Simulation summary

| Compound | Symmetry | Theory | Result |
|---|---|---|---|
| hexagonal WP | No. 186 | MACE-MPA-0 (machine-learned potential) | unit cell volume (Z = 2) 63.79 Å³; volume per atom 15.95 Å³ |
| GaBi | P4/nmm | PBEsol | volume of the unit cell 102.6 Å³; number of formula units Z 2 |
| cubic NaLi3I4 | No. 221 | PBE | cell volume V 235.5 Å³; number of formula units Z 1; volume per atom 29.43 Å³ |
| triclinic Mg2In | No. 2 | r2SCAN | unit cell volume (6 atoms) 134.8 Å³ |
| tetragonal SmNb17O44 | No. 82 | r2SCAN | unit cell volume 1715 Å³; number of formula units Z 2 |
| orthorhombic RaVS3 | No. 36 | r2SCAN | unit-cell volume 485.8 Å³; number of formula units Z 4 |
| monoclinic LiNb3O8 | No. 14 | HSE06 | unit-cell volume 549.1 Å³; number of atoms in the cell 48 |
| monoclinic BaMgPO4F | No. 15 | TM | unit cell volume 422.0 Å³; number of atoms in the cell 32 |